First-principles data

DFT (r2SCAN) run on GeTa₅N₄ in #187 finished: spin polarisation of the current, negative for the minority spin = 0.00 %, lowest plasma frequency of any direction = 0.73 eV, highest plasma frequency of any direction = 3.62 eV, resistivity times mean free path = 28.7 10⁻¹⁶ Ω m², resistivity times mean free path, along the best axis = 20.0 10⁻¹⁶ Ω m², resistivity times mean free path, along the worst axis = 220.2 10⁻¹⁶ Ω m²
r2SCAN+rVV10 run on tetragonal Sn (101) on rhombohedral RbLuO₂ (10-14), lattice match 3 finished: shortest distance across = 2.24 Å, interface dipole = 2.69 eV
DFT (r2SCAN) run on Rb₂Dy₄Cu₄S₉ in #12 (remark: 4f levels left out) finished: energy above hull = 0.0 meV/atom, density = 5.51 g/cm³
r2SCAN+rVV10 run on Hf-terminated SrHfO₃ (101) (orthorhombic perovskite structure)/Ru (0001) interface (remark: this method failed a lab check: a work of adhesion's change between two substrates) finished: work of separation = 1.63 J/m², work of adhesion (at most twice the metal's surface energy) = 1.63 J/m², contact angle = 120 degrees